Within MS-PBEl, rhombohedral SnAu2Ba (space group R-3m) is found to have a DOS near E_F (about ±0.2 eV) of 0.425 states/eV per atom and a Fermi-surface average of v_F of 7.324 10⁵ m/s.
tetragonal BiAuAg2 (space group P4/mmm) was studied in HSE06, where its computed band-gap energy equals 0.00 eV.